First-principles data

Formula  Space group  Functional  Result
O'-form phosphorus pentoxide  -  r2SCAN+rVV10  elastic constant (C44) 58.9 GPa; elastic constant (C55) 25.7 GPa; elastic constant (C66) 39.7 GPa
Hf4S  P2/c  r²SCAN  elastic constant (C44) 65.0 GPa; elastic constant (C55) 77.0 GPa; elastic constant (C66) 70.2 GPa; elastic constant (C15) -1.4 GPa; elastic constant (C25) 29.4 GPa; elastic constant (C35) -24.5 GPa